Simulation summary

At the PBEsol level, HfTi2Mo3N6 (#156) shows a cell volume V (Z = 1) of 119.9 Å³.

According to PET-OMat-S (machine-learned potential), W2TiVO8 (Pmmm) (remark: doubtful: it relaxed to a cell whose proportions differ from the given one's by over 8%) has a conventional cell volume (12 atoms) of 138.1 Å³ and a volume per atom of 11.51 Å³.

According to r²SCAN, CoNi2Al3Si4 (#139) has a cell volume (40 atoms) of 526.0 Å³ and a volume per atom of 13.15 Å³.

At the PET-MAD-S 1.6 (machine-learned potential) level, LiAuSi2 (#187) shows a volume of the unit cell (Z = 1) of 122.7 Å³.